Calculated properties

Crystal  Method  Remark  Result  observed
Pnma PbCl2(001) on P21/c La2SiO5(100)  r²SCAN+rVV10 with HSE06 band edges  -  hole barrier from PbCl2 into La2SiO5 0.10 eV  -
P-31m BaSb2O6 (10-11)/R-3c LaAlO3 (11-20)  r²SCAN+rVV10 with HSE06 band edges  -  hole barrier from BaSb2O6 into LaAlO3 -0.792 eV; electron barrier from LaAlO3 into BaSb2O6 -1.17 eV  -
P6_3/mmc MoSe2 (0001)/P6_3/mmc WSe2 (0001)  r²SCAN+rVV10 with HSE06 band edges  -  hole barrier from MoSe2 into WSe2 -0.168 eV; electron barrier from WSe2 into MoSe2 -0.182 eV  the interface of WSe2 with MoSe2: valence band offset 0.3 eV (WSe2's edge is the higher, approximate value, stacked monolayer heterobilayer)
Fm-3m LiBr (100)/Pm-3m CsBr (100)  r²SCAN+rVV10 with HSE06 band edges  -  hole barrier from LiBr into CsBr -2.72 eV; electron barrier from CsBr into LiBr -2.15 eV  -
I-42d CuInS2 (110)/Fm-3m RbCl (110)  r²SCAN+rVV10 with HSE06 band edges  -  hole barrier from CuInS2 into RbCl 3.13 eV; electron barrier from RbCl into CuInS2 -1.97 eV  -
R3m GeTe(11-20) on C2/c Bi2Ti4O11(201)  r²SCAN+rVV10 with HSE06 band edges  -  hole barrier from GeTe into Bi2Ti4O11 3.23 eV; electron barrier from Bi2Ti4O11 into GeTe 0.38 eV  -
P2/c InNbO4 (010)/P6_3mc GaN (10-10)  r²SCAN+rVV10 with HSE06 band edges  -  hole barrier from InNbO4 into GaN -2.04 eV; electron barrier from GaN into InNbO4 -0.373 eV  -
Cc Ga2Se3 (010)/Fm-3m BaF2 (110), coincidence cell 2  r²SCAN+rVV10 with HSE06 band edges  -  hole barrier from Ga2Se3 into BaF2 3.84 eV; electron barrier from BaF2 into Ga2Se3 -2.94 eV  -
P6_3/mmc MoTe2 (0001)/R-3c AlF3 (0001)  r²SCAN+rVV10 with HSE06 band edges  -  hole barrier from MoTe2 into AlF3 9.12 eV; electron barrier from AlF3 into MoTe2 -0.42 eV  -
R-3m NaErS2 (10-14)/P4_12_12 SiO2 (001)  r²SCAN+rVV10 with HSE06 band edges  4f levels left out  hole barrier from NaErS2 into SiO2 3.57 eV; electron barrier from SiO2 into NaErS2 -0.85 eV  -
P-3m1 Ge2As2Te5 (0001)/Pm-3m BaSnO3 (100)  r²SCAN+rVV10 with HSE06 band edges  -  hole barrier from Ge2As2Te5 into BaSnO3 1.61 eV; electron barrier from BaSnO3 into Ge2As2Te5 -0.52 eV  -
Cmcm AgCuS (100)/C2/c LaNbO4 (22-1)  r²SCAN+rVV10 with HSE06 band edges  -  hole barrier from AgCuS into LaNbO4 2.51 eV; electron barrier from LaNbO4 into AgCuS -1.62 eV  -
R-3 CrCl3(0001) on C2/m NiPS3(001)  r²SCAN+rVV10 with HSE06 band edges  -  hole barrier from CrCl3 into NiPS3 -1.49 eV; electron barrier from NiPS3 into CrCl3 -0.571 eV  -
P4mm BaTiO3 (110)/P4_2/mnm SnO2 (100)  r²SCAN+rVV10 with HSE06 band edges  -  hole barrier from BaTiO3 into SnO2 0.58 eV; electron barrier from SnO2 into BaTiO3 1.01 eV  -
Fm-3m CsF (100)/Fm-3m CaF2 (110)  r²SCAN+rVV10 with HSE06 band edges  -  hole barrier from CsF into CaF2 0.76 eV; electron barrier from CaF2 into CsF -1.39 eV  -
P-3m1 HfS2 (0001)/I4_1/amd HfSiO4 (101)  r²SCAN+rVV10 with HSE06 band edges  -  hole barrier from HfS2 into HfSiO4 -0.255 eV; electron barrier from HfSiO4 into HfS2 -5.70 eV  -
R-3m CuGaO2(01-12) on Fm-3m PbSe(100)  r²SCAN+rVV10 with HSE06 band edges  -  hole barrier from CuGaO2 into PbSe -0.56 eV  -
P4/nmm LaCuOSe (102)/I4/mmm Ba2ZnN2 (001)  r²SCAN+rVV10 with HSE06 band edges  -  hole barrier from LaCuOSe into Ba2ZnN2 -0.47 eV; electron barrier from Ba2ZnN2 into LaCuOSe 0.97 eV  -
P42/mnm MgF2(100) on Fm-3m KCl(110), fit 3  r²SCAN+rVV10 with HSE06 band edges  -  hole barrier from MgF2 into KCl -2.86 eV; electron barrier from KCl into MgF2 0.182 eV  -
Fm-3m NaCl (110)/Pna2_1 MgGeN2 (010)  r²SCAN+rVV10 with HSE06 band edges  -  hole barrier from NaCl into MgGeN2 -2.10 eV; electron barrier from MgGeN2 into NaCl 0.419 eV  -
Fd-3m Ge (110)/F-43m InP (110)  r²SCAN+rVV10  -  hole barrier from Ge into InP 0.79 eV  the interface of Ge with InP: valence band offset 0.64 eV (Ge's edge is the higher, (110) face, amorphous Ge on InP(110), photoemission)
P3_121 AlAsO4 (01-12)/I4/mmm Sr4As2O (001)  r²SCAN+rVV10 with HSE06 band edges  -  hole barrier from AlAsO4 into Sr4As2O -4.27 eV; electron barrier from Sr4As2O into AlAsO4 0.21 eV  -
Fdd2 Sr3P4(110) on F-43m GaAs(100)  r²SCAN+rVV10 with HSE06 band edges  -  hole barrier from Sr3P4 into GaAs -0.308 eV; electron barrier from GaAs into Sr3P4 -0.113 eV  -
Pm-3m KNiF3 (100)/Pa-3 RuS2 (100)  r²SCAN+rVV10 with HSE06 band edges  -  hole barrier from KNiF3 into RuS2 -1.06 eV; electron barrier from RuS2 into KNiF3 3.43 eV  -
Fm-3m KF (100)/P2_1/m HfSe3 (001)  r²SCAN+rVV10 with HSE06 band edges  -  hole barrier from KF into HfSe3 -2.47 eV; electron barrier from HfSe3 into KF 5.11 eV  -
P43212 Y2Ge2O7(100) on Pnma Ca2GeO4(101)  r²SCAN+rVV10 with HSE06 band edges  -  hole barrier from Y2Ge2O7 into Ca2GeO4 -0.95 eV; electron barrier from Ca2GeO4 into Y2Ge2O7 -0.57 eV  -
P-3m1 HfS2 (0001)/P-3m1 Ge2As2Te5 (0001)  r²SCAN+rVV10 with HSE06 band edges  -  hole barrier from HfS2 into Ge2As2Te5 -1.30 eV; electron barrier from Ge2As2Te5 into HfS2 0.0925 eV  -
Fm-3m NaBr (100)/P6_3/mmc WSe2 (0001)  r²SCAN+rVV10 with HSE06 band edges  -  hole barrier from NaBr into WSe2 -1.76 eV; electron barrier from WSe2 into NaBr 2.16 eV  -
P-43m Cu3TaS4(110) on Pnma NdGaO3(100)  r²SCAN+rVV10 with HSE06 band edges  4f levels left out  hole barrier from Cu3TaS4 into NdGaO3 2.43 eV; electron barrier from NdGaO3 into Cu3TaS4 -0.397 eV  -
P-4m2 AlGaAs2 (100) [zincblende (110)]/F-43m BeTe (110)  r²SCAN+rVV10  not checked against measurements  hole barrier from AlGaAs2 into BeTe -0.01 eV; electron barrier from BeTe into AlGaAs2 -0.67 eV  -
F-43m AlP (111)A/Fm-3m UN2 (111), coincidence cell 2  r²SCAN+rVV10 with HSE06 band edges  -  hole barrier from AlP into UN2 0.491 eV; electron barrier from UN2 into AlP 1.41 eV  -
Fd-3m La2Sn2O7(100) on Pm-3m SrTiO3(100)  r²SCAN+rVV10 with HSE06 band edges  -  hole barrier from La2Sn2O7 into SrTiO3 -0.559 eV; electron barrier from SrTiO3 into La2Sn2O7 0.547 eV  -